Calculated properties

With r2SCAN meta-GGA, we obtain for tetragonal NiPtCo2Mo2 [P4/mmm] a unit cell volume (Z = 1) of 78.07 Å³ and a volume per atom of 13.01 Å³.